Calculated properties

r2SCAN meta-GGA run on tungsten rhenium boride (WReB4) (space group Pmma), wavelength: 633, thickness: 10 finished: b* = 2, chroma √(a*² + b*²) = 2, flat-surface absorptance averaged over the solar spectrum = 50 %, daylight transmittance at a film thickness of 10 nm = 27 %, spectral bandwidth of optical hyperbolicity = 0.00 eV, difference in reflectivity between polarization directions at a wavelength of 633 nm = 20 points
r2SCAN meta-GGA run on B2 IrAl (space group Pm-3m), wavelength: 633, thickness: 10 finished: b* = 4, chroma √(a*² + b*²) = 5, flat-surface absorptance averaged over the solar spectrum = 49 %, daylight transmittance at a film thickness of 10 nm = 34 %, spectral bandwidth of optical hyperbolicity = 0.00 eV, difference in reflectivity between polarization directions at a wavelength of 633 nm = 0 points